Calculated properties

Cu2ZrIn in Fm-3m; DFT-r2SCAN; E<sub>form</sub> -0.28 eV atom⁻¹